Calculated properties

ThNi2Si2 [I4/mmm, No. 139]
functional: r2SCAN
calculated density: 8.54 g cm⁻³
energy relative to competing phases: 14 meV atom⁻¹
cohesive energy of the solid: 5.77 eV/atom
density of states at the Fermi level: 0.51 per eV per atom
experiment: density = 8.49 g/cm³ (ThCr2Si2 type, X-ray density, X-ray diffraction)

amorphous InGaZnO (atomic ratio In:Ga:Zn:O = 14.3:14.3:14.3:57.1), Ag substitutional on In (Ag_In)
functional: HSE06
remark: this method missed its lab check; a learned potential made the glass; often inside a band
site-to-site standard deviation of the vertical transition level (0 → -1) relative to the valence band maximum: 0.28 eV
site-to-site standard deviation of the vertical transition level (-1 → -2) relative to the valence band maximum: 0.43 eV

Mn4NiGa5 [P4/mmm, No. 123], keeping the Mn4NiAl5 lattice
functional: PBEsol
N(E) within ~0.2 eV of E_F: 0.481 states/eV per atom
spin polarization ratio near the Fermi energy: -27.23 %
largest atomic spin magnetic moment: 2.333 Bohr magnetons

Mg2OSe [Pmmn], Se on O's site, in the growth that favours it most
functional: r2SCAN with HSE06 band edges
ΔH_f (E_F = E_VBM + E_g/2): 2.15 eV

Pt7Al [Fm-3m, No. 225]
functional: PBEsol
N(E) within ~0.4 eV of E_F: 0.973 states/eV per atom

glassy Sb28Ge22Si20Te30
functional: r2SCAN+rVV10
remark: a learned potential made the glass; this method failed its lab check; its conductivities tend to be low
600 K thermal conductivity by the Allen-Feldman (AF) method: 0.157 W/m·K

Sr3NiC4 [C2/m, No. 12]
functional: r2SCAN
N(E_F): 0.36 per eV per atom

AgSbF6 [P42/mcm, No. 132]
functional: r2SCAN shifted to the HSE06 gap
refractive index n (λ → ∞): 1.53
high-frequency dielectric constant: 2.34
refractive index at 589 nm: 1.55
long-wavelength Δn: 0.011
birefringence at a wavelength of 589 nm: 0.012
Abbe number: 44

BaAu4Sn [C2/m, No. 12]
functional: r2SCAN
reflectivity at 450 nm: 52 %
reflectivity at 550 nm: 61 %
reflectivity at 633 nm: 63 %
reflectivity at 650 nm: 63 %

Fe2PtO6 [Pnnm, No. 58]
functional: r2SCAN+U
ratio of bulk to shear moduli (K/G): 1.79
longitudinal sound velocity: 5.51 km s⁻¹
v_t: 3.12 km s⁻¹
average acoustic velocity: 3.47 km s⁻¹
characteristic Debye temperature Θ: 467 K
theoretical minimum κ_L: 1.3 W/m·K

Mg2ZnSeS2 [Cmc21, No. 36], F replacing Se, at the chemical potential limit most favorable to the defect
functional: r2SCAN with HSE06 band edges
formation energy at the VBM for charge state +1: -0.84 eV
formation energy at the VBM for charge state 0: 1.87 eV
formation energy at the VBM for charge state -1: 4.88 eV

Ni2B contact on ZnSe (001)
functional: r2SCAN
γ_int: 1.84 J/m^2